Zr3La4O12 in P1, triclinic, H_i center by DD-RSH-CAM → (1-/1+) CTL above the VBM 4.38 eV, (1-/1+) CTL below the CBM 2.19 eV
ordered Mg0.25Hg0.75S in P-43m, cubic, Hg_i center by HSE06 (remark: further charges may be stable) → (1+/2+) CTL above the VBM 1.34 eV, (1+/2+) CTL below the CBM 0.02 eV, (0/1+) CTL above the VBM 1.37 eV, (0/1+) CTL below the CBM 0.00 eV
Au2O3 in Fdd2, orthorhombic, C_O center, 16b (0.02, 0.33, 0.13) by HSE06 (remark: further charges may be stable) → (1-/0) CTL above the VBM 2.09 eV, (1-/0) CTL below the CBM 0.43 eV
Hg2AgBS4 in Pmn21, orthorhombic, Li_Hg center by r2SCAN with HSE06 band edges → (1-/1+) CTL above the VBM 0.37 eV, (1-/1+) CTL below the CBM 1.27 eV
CaMg2N2 in P-3m1, interstitial N by r2SCAN with HSE06 band edges → (3-/1-) CTL above the VBM 3.16 eV
alpha-quartz GeO2, Mg_Ge center by PBE0 (remark: the host may rearrange around Mg_Ge(0); the host may rearrange around Mg_Ge(+1)) → (0/1+) CTL above the VBM 1.11 eV
Cs2I4O11 in P21/c, Na on Cs's site, site 4e at 0.12 0.25 0.06 by r2SCAN with HSE06 band edges → (2-/0) CTL above the VBM 2.94 eV, (2-/0) CTL below the CBM 1.39 eV
BeNa2SiO4 in P21/c, monoclinic, Be_Si center by r2SCAN with HSE06 band edges (remark: further charges may be stable) → (1-/0) CTL above the VBM 1.97 eV, (1-/0) CTL below the CBM 4.56 eV, (2-/1-) CTL above the VBM 3.30 eV, (2-/1-) CTL below the CBM 3.23 eV
orthorhombic-II HfO2, O_i center by HSE06 (remark: further charges may be stable) → (0/2+) CTL above the VBM 0.70 eV, (0/2+) CTL below the CBM 4.28 eV, (2-/0) CTL above the VBM 3.40 eV, (2-/0) CTL below the CBM 1.58 eV
AgK2As3Se6 in P21/c, monoclinic, H_i center by HSE06 → (1-/1+) CTL above the VBM 0.98 eV, (1-/1+) CTL below the CBM 1.16 eV
ordered In0.75Ga0.25P in P-43m, cubic, C_P center by HSE06 → (1-/0) CTL above the VBM 0.05 eV, (1-/0) CTL below the CBM 1.52 eV
chalcopyrite BeGeAs2, V_As center by r2SCAN with HSE06 band edges → (0/1+) CTL above the VBM 0.12 eV, (0/1+) CTL below the CBM 1.18 eV, (1-/0) CTL above the VBM 0.58 eV, (1-/0) CTL below the CBM 0.72 eV
sinoite (Si2ON2), Ru_Si center by HSE06 → (0/1+) CTL above the VBM 1.41 eV, (0/1+) CTL below the CBM 5.18 eV, (1-/0) CTL above the VBM 3.53 eV, (1-/0) CTL below the CBM 3.06 eV, (4-/3-) CTL above the VBM 6.32 eV, (4-/3-) CTL below the CBM 0.26 eV
beta-Ca2SiO4 in P21/c, monoclinic, Nd_Ca center, Wyckoff 4e, x = 0.02, y = 0.0, z = 0.3 by r2SCAN with HSE06 band edges (remark: 4f levels left out) → (0/1+) CTL above the VBM 5.75 eV, (0/1+) CTL below the CBM 0.90 eV, (1-/0) CTL above the VBM 6.20 eV, (1-/0) CTL below the CBM 0.44 eV
chalcopyrite CdSiAs2 in I-42d, Si vacancy by r2SCAN with HSE06 band edges (remark: further charges may be stable) → (0/2+) CTL above the VBM 0.28 eV, (0/2+) CTL below the CBM 1.14 eV, (3-/0) CTL above the VBM 1.07 eV, (3-/0) CTL below the CBM 0.36 eV, (4-/3-) CTL above the VBM 1.33 eV, (4-/3-) CTL below the CBM 0.10 eV
TiGeTe6 in C2/m, monoclinic, H_i center by r2SCAN+rVV10 with HSE06 band edges → (1-/1+) CTL above the VBM 0.40 eV, (1-/1+) CTL below the CBM 0.16 eV